Simulation summary

Am<sub>2</sub>O<sub>6</sub>TiZr in I4/m / r2SCAN+U / mean atoms-in-molecules (AIM) basin volume for Am: 19.1 Å³ / mean atoms-in-molecules (AIM) basin volume for Zr: 9.8 Å³ / mean atoms-in-molecules (AIM) basin volume for Ti: 7.0 Å³ / mean atoms-in-molecules (AIM) basin volume for O: 12.3 Å³
AgCu<sub>2</sub>Pd<sub>8</sub> in C2/m / r2SCAN / mean atoms-in-molecules (AIM) basin volume for Pd: 15.4 Å³ / mean atoms-in-molecules (AIM) basin volume for Cu: 11.2 Å³ / mean atoms-in-molecules (AIM) basin volume for Ag: 14.8 Å³
CuScZn<sub>11</sub> in C2/m / r2SCAN / mean atoms-in-molecules (AIM) basin volume for Sc: 12.5 Å³ / mean atoms-in-molecules (AIM) basin volume for Cu: 13.5 Å³ / mean atoms-in-molecules (AIM) basin volume for Zn: 14.7 Å³
Ag<sub>2</sub>BaBr<sub>8</sub>Ce in P-1 / r2SCAN+rVV10 / mean atoms-in-molecules (AIM) basin volume for Ag: 22.5 Å³ / mean atoms-in-molecules (AIM) basin volume for Ba: 28.9 Å³ / mean atoms-in-molecules (AIM) basin volume for Ce: 18.7 Å³ / mean atoms-in-molecules (AIM) basin volume for Br: 37.1 Å³
RuSbAs in P21/c / r2SCAN / mean atoms-in-molecules (AIM) basin volume for Ru: 17.0 Å³ / mean atoms-in-molecules (AIM) basin volume for Sb: 21.3 Å³ / mean atoms-in-molecules (AIM) basin volume for As: 19.0 Å³
La2Cu2In in Cmmm / r2SCAN / mean atoms-in-molecules (AIM) basin volume for La: 24.1 Å³ / mean atoms-in-molecules (AIM) basin volume for Cu: 20.2 Å³ / mean atoms-in-molecules (AIM) basin volume for In: 33.5 Å³
O<sub>11</sub>Sr<sub>4</sub>Zr<sub>4</sub> in P1 / r2SCAN / mean atoms-in-molecules (AIM) basin volume for Sr: 16.9 Å³ / mean atoms-in-molecules (AIM) basin volume for Zr: 12.9 Å³ / mean atoms-in-molecules (AIM) basin volume for O: 14.5 Å³
C<sub>17</sub>H<sub>14</sub>CuN<sub>5</sub>S in P-1 / r2SCAN+rVV10 / mean atoms-in-molecules (AIM) basin volume for Cu: 14.1 Å³ / mean atoms-in-molecules (AIM) basin volume for C: 10.0 Å³ / mean atoms-in-molecules (AIM) basin volume for N: 13.9 Å³ / mean atoms-in-molecules (AIM) basin volume for H: 6.5 Å³ / mean atoms-in-molecules (AIM) basin volume for S: 28.9 Å³
La3CoZn in C2/m / r2SCAN / mean atoms-in-molecules (AIM) basin volume for La: 27.6 Å³ / mean atoms-in-molecules (AIM) basin volume for Co: 22.3 Å³ / mean atoms-in-molecules (AIM) basin volume for Zn: 28.4 Å³
SeV in P6<sub>3</sub>/mmc / r2SCAN / mean atoms-in-molecules (AIM) basin volume for V: 11.6 Å³ / mean atoms-in-molecules (AIM) basin volume for Se: 25.2 Å³
Sr3Al3N5 in P-1 / r2SCAN / mean atoms-in-molecules (AIM) basin volume for Sr: 17.5 Å³ / mean atoms-in-molecules (AIM) basin volume for Al: 4.0 Å³ / mean atoms-in-molecules (AIM) basin volume for N: 19.3 Å³
CdO<sub>7</sub>V<sub>3</sub> in Pnma / r2SCAN+U / mean atoms-in-molecules (AIM) basin volume for Cd: 14.4 Å³ / mean atoms-in-molecules (AIM) basin volume for V: 8.0 Å³ / mean atoms-in-molecules (AIM) basin volume for O: 14.6 Å³
MoNb<sub>3</sub>W<sub>2</sub> in Cmmm / r2SCAN / mean atoms-in-molecules (AIM) basin volume for Nb: 14.6 Å³ / mean atoms-in-molecules (AIM) basin volume for W: 19.5 Å³ / mean atoms-in-molecules (AIM) basin volume for Mo: 17.9 Å³
ordered Sr<sub>0.5</sub>Ca<sub>0.5</sub>H<sub>2</sub> in Pnma / r2SCAN / mean atoms-in-molecules (AIM) basin volume for Sr: 18.3 Å³ / mean atoms-in-molecules (AIM) basin volume for Ca: 13.9 Å³ / mean atoms-in-molecules (AIM) basin volume for H: 11.9 Å³
Cl<sub>4</sub>FTa in I-4 / r2SCAN+rVV10 / mean atoms-in-molecules (AIM) basin volume for Ta: 10.3 Å³ / mean atoms-in-molecules (AIM) basin volume for Cl: 31.8 Å³ / mean atoms-in-molecules (AIM) basin volume for F: 13.0 Å³
hexagonal KLiO<sub>4</sub>S / r2SCAN / mean atoms-in-molecules (AIM) basin volume for K: 19.7 Å³ / mean atoms-in-molecules (AIM) basin volume for Li: 3.0 Å³ / mean atoms-in-molecules (AIM) basin volume for S: 3.5 Å³ / mean atoms-in-molecules (AIM) basin volume for O: 17.2 Å³
Ga<sub>4</sub>PtSr<sub>2</sub>Zn<sub>3</sub> in P-4m2 / r2SCAN / mean atoms-in-molecules (AIM) basin volume for Sr: 18.8 Å³ / mean atoms-in-molecules (AIM) basin volume for Pt: 26.1 Å³ / mean atoms-in-molecules (AIM) basin volume for Zn: 18.8 Å³ / mean atoms-in-molecules (AIM) basin volume for Ga: 20.2 Å³
KYTe2 in R-3m / r2SCAN+rVV10 / mean atoms-in-molecules (AIM) basin volume for K: 22.2 Å³ / mean atoms-in-molecules (AIM) basin volume for Y: 16.6 Å³ / mean atoms-in-molecules (AIM) basin volume for Te: 50.5 Å³
As<sub>4</sub>FeIr in P2/m / r2SCAN / mean atoms-in-molecules (AIM) basin volume for Fe: 10.9 Å³ / mean atoms-in-molecules (AIM) basin volume for Ir: 17.8 Å³ / mean atoms-in-molecules (AIM) basin volume for As: 17.5 Å³
SrCoPuO5 in C2/c / r2SCAN+U / mean atoms-in-molecules (AIM) basin volume for Sr: 18.0 Å³ / mean atoms-in-molecules (AIM) basin volume for Co: 11.8 Å³ / mean atoms-in-molecules (AIM) basin volume for Pu: 13.9 Å³ / mean atoms-in-molecules (AIM) basin volume for O: 15.6 Å³
NiO<sub>6</sub>Pd<sub>2</sub>Rb<sub>2</sub> in C2/m / r2SCAN+U / mean atoms-in-molecules (AIM) basin volume for Rb: 22.3 Å³ / mean atoms-in-molecules (AIM) basin volume for Ni: 9.3 Å³ / mean atoms-in-molecules (AIM) basin volume for Pd: 11.5 Å³ / mean atoms-in-molecules (AIM) basin volume for O: 12.8 Å³
Mg2CoIrP2 in Ibam / r2SCAN / mean atoms-in-molecules (AIM) basin volume for Mg: 5.9 Å³ / mean atoms-in-molecules (AIM) basin volume for Co: 11.8 Å³ / mean atoms-in-molecules (AIM) basin volume for Ir: 19.8 Å³ / mean atoms-in-molecules (AIM) basin volume for P: 23.1 Å³
AgFe<sub>4</sub>La<sub>3</sub>O<sub>12</sub> in Pm / r2SCAN+U / mean atoms-in-molecules (AIM) basin volume for Ag: 16.9 Å³ / mean atoms-in-molecules (AIM) basin volume for La: 17.1 Å³ / mean atoms-in-molecules (AIM) basin volume for Fe: 7.0 Å³ / mean atoms-in-molecules (AIM) basin volume for O: 11.5 Å³
Au<sub>2</sub>Mg<sub>3</sub>PtSc<sub>3</sub> in P-62m / r2SCAN / mean atoms-in-molecules (AIM) basin volume for Sc: 12.5 Å³ / mean atoms-in-molecules (AIM) basin volume for Mg: 6.5 Å³ / mean atoms-in-molecules (AIM) basin volume for Pt: 43.5 Å³ / mean atoms-in-molecules (AIM) basin volume for Au: 38.6 Å³